First-principles data

DFT-r2SCAN gives TaFe3B2 (P6/mmm) a bare conduction-electron plasma energy Ep of 3.15 eV, a lowest unscreened intraband plasma energy over electric-field directions of 2.93 eV, a ħω of the lowest plasmon of 8.45 eV, a plasmonic quality factor −ε1/ε2 at 633 nm of 0.00, a total solar absorptance of an opaque surface of 39 % and a luminous transmittance T_lum for a 10 nm thin film of 22 %. DFT-r2SCAN predicts that hexagonal Zr₃Sc (P6₃/mmc, No. 194) has a bare conduction-electron plasma energy Ep of 3.17 eV, a lowest unscreened intraband plasma energy over electric-field directions of 3.10 eV, a ħω of the lowest plasmon of 9.17 eV, a total solar absorptance of an opaque surface of 39 %, a luminous transmittance T_lum for a 10 nm thin film of 17 % and a width of the hyperbolic region of 0.00 eV. DFT-r2SCAN gives orthorhombic Ga₅Rh₆ (Immm, No. 71) a bare conduction-electron plasma energy Ep of 5.62 eV, a lowest unscreened intraband plasma energy over electric-field directions of 5.54 eV, a ħω of the lowest plasmon of 19.82 eV, a plasmonic quality factor −ε1/ε2 at 633 nm of 0.02, a total solar absorptance of an opaque surface of 43 % and a luminous transmittance T_lum for a 10 nm thin film of 30 %. DFT-r2SCAN gives orthorhombic Pt₅RhTi₂ (Pbam, No. 55) a bare conduction-electron plasma energy Ep of 3.35 eV, a lowest unscreened intraband plasma energy over electric-field directions of 3.26 eV, a total solar absorptance of an opaque surface of 38 %, a luminous transmittance T_lum for a 10 nm thin film of 8 %, a width of the hyperbolic region of 0.00 eV and a mean imaginary part of the interband dielectric function from 800 to 2500 nm of 35.